Calculated properties

## GaSBr [P6_3]
DFT (PBE) results
cell volume V: 666.0 Å³
number of atoms in the cell: 18
volume per atom: 37.00 Å³

## Pd5As3 [I-43m]
r2SCAN+rVV10 results
cell volume V (Z = 4): 547.5 Å³